CHGNet 0.3.0 (machine-learned potential) run on CaCu5-type Pt5Sr finished: conventional cell volume (Z = 1) = 116.1 Å³, volume per atom = 19.35 Å³
r2SCAN run on B2Nb2Ti (space group P4/mbm, #127) finished: conventional cell volume (Z = 2) = 122.8 Å³
SevenNet-l3i5 (machine-learned potential) run on ordered Ta0.5Nb0.5C (space group Pmma, #51) finished: conventional cell volume (8 atoms) = 90.77 Å³
r2SCAN run on CsK4CuO2Se (space group P4/mmm) finished: conventional cell volume = 261.9 Å³, number of formula units Z = 1